First-principles data

Calculations on electrons trapped by the film itself in WO$_3$ glass (mean across sites) with HSE06 (remark: this method failed its lab check; a learned potential made the glass) yield an effective electron–electron correlation energy U (charge state -1) of 0.44 eV.